First-principles data

Ge2Sb2Se5 in P21/m by r2SCAN+rVV10 → cell volume (18 atoms) 455.9 Å³
ScSbTe3 in Pnma by r2SCAN+rVV10 → cell volume (Z = 4) 649.0 Å³